According to r2SCAN meta-GGA, SrSnO2 (Pbca) has a unit-cell volume (32 atoms) of 594.6 Å³.

At the DFT-LDA level, Ba$_{2}$SeTe (R-3m) shows a unit cell volume (hexagonal axes) of 447.1 Å³ and a number of atoms in the cell of 12.

According to GGA-PBEsol, Al$_{3}$Ga$_{2}$P$_{2}$As$_{3}$ (Cm) has a cell volume of 435.4 Å³ and a number of formula units Z of 2.

According to MACE-MPA-0 (machine-learned potential), Zn$_{3}$Cd$_{3}$O$_{2}$Te$_{4}$ (Cm) has a unit-cell volume of 637.3 Å³ and a number of formula units Z of 2.

At the r2SCAN meta-GGA level, Mg2CdZnTe4 (P-4m2) shows a cell volume V of 262.5 Å³, a number of formula units Z of 1 and a volume per atom of 32.82 Å³.

According to vdW-DF3-opt2, PtSn$_{2}$Se$_{6}$ (R-3) has a unit cell volume (hexagonal axes, 27 atoms) of 656.2 Å³.

According to r2SCAN meta-GGA, monoclinic molybdenum dioxide has a volume of the unit cell (Z = 4) of 131.4 Å³.

At the GFN1-xTB (tight binding) level, SnGe$_{3}$ (P3m1) shows a volume of the unit cell (4 atoms) of 104.6 Å³ and a volume per atom of 26.15 Å³.

According to r2SCAN+rVV10, SnLi$_{2}$O$_{2}$ (C2/c) has a unit cell volume of 480.8 Å³ and a number of formula units Z of 8.

At the SevenNet-0 (machine-learned potential) level, AlCoRuTi (F-43m) shows a volume of the conventional unit cell (Z = 4) of 214.7 Å³.

According to r2SCAN+D4, Y2PI2 (R-3m) has a cell volume (hexagonal axes) of 463.4 Å³ and a number of atoms in the cell of 15.

At the r2SCAN meta-GGA level, Zn$_{2}$Ir$_{2}$Mo (Cmmm) shows a cell volume V (Z = 2) of 148.0 Å³.